Computed values

1. CaY2Se4 [Imma]: r2SCAN+rVV10 √⟨u²⟩ per Cartesian component for Ca at 298 K 0.099 Å, √⟨u²⟩ per Cartesian component for Y at 298 K 0.091 Å, √⟨u²⟩ per Cartesian component for Se at 298 K 0.093 Å
2. MoMn2P12 [C2/c]: DFT-r2SCAN √⟨u²⟩ per Cartesian component for Mo at 298 K 0.048 Å, √⟨u²⟩ per Cartesian component for Mn at 298 K 0.048 Å, √⟨u²⟩ per Cartesian component for P at 298 K 0.060 Å
3. KTl2UI6 [R3]: r2SCAN+U √⟨u²⟩ per Cartesian component for K at 298 K 0.239 Å, √⟨u²⟩ per Cartesian component for Tl at 298 K 0.251 Å, √⟨u²⟩ per Cartesian component for U at 298 K 0.191 Å, √⟨u²⟩ per Cartesian component for I at 298 K 0.257 Å
4. YBi2O4I [P4/mmm]: DFT-r2SCAN √⟨u²⟩ per Cartesian component for Y at 298 K 0.078 Å, √⟨u²⟩ per Cartesian component for Bi at 298 K 0.076 Å, √⟨u²⟩ per Cartesian component for O at 298 K 0.086 Å, √⟨u²⟩ per Cartesian component for I at 298 K 0.115 Å
5. CaTi(BO3)2 [R-3]: DFT-r2SCAN √⟨u²⟩ per Cartesian component for Ca at 298 K 0.086 Å, √⟨u²⟩ per Cartesian component for Ti at 298 K 0.067 Å, √⟨u²⟩ per Cartesian component for B at 298 K 0.073 Å, √⟨u²⟩ per Cartesian component for O at 298 K 0.083 Å
6. Ba3NiSn2O9 [P-3m1]: r2SCAN+U √⟨u²⟩ per Cartesian component for Ba at 298 K 0.073 Å, √⟨u²⟩ per Cartesian component for Ni at 298 K 0.058 Å, √⟨u²⟩ per Cartesian component for Sn at 298 K 0.055 Å, √⟨u²⟩ per Cartesian component for O at 298 K 0.091 Å
7. HfFeGe [P-62m]: DFT-r2SCAN √⟨u²⟩ per Cartesian component for Hf at 298 K 0.064 Å, √⟨u²⟩ per Cartesian component for Fe at 298 K 0.072 Å, √⟨u²⟩ per Cartesian component for Ge at 298 K 0.067 Å
8. half-Heusler TiCoSb [F-43m]: DFT-r2SCAN √⟨u²⟩ per Cartesian component for Ti at 298 K 0.066 Å, √⟨u²⟩ per Cartesian component for Co at 298 K 0.063 Å, √⟨u²⟩ per Cartesian component for Sb at 298 K 0.061 Å